- Au<sub>4</sub>NiMg<sub>2</sub> in I4/mmm: PBEsol+DMFT electronic heat capacity coefficient γ 7.420 mJ/(mol K²)
- Ti<sub>3</sub>Te in Pm-3n: PBEsol+DMFT electronic heat capacity coefficient γ 19.144 mJ/(mol K²)
- PdCoSe<sub>3</sub> in R3c: PBEsol+DMFT electronic heat capacity coefficient γ 11.225 mJ/(mol K²)
- GaNiMgO<sub>4</sub> in Imma: PBEsol+DMFT electronic heat capacity coefficient γ 27.279 mJ/(mol K²)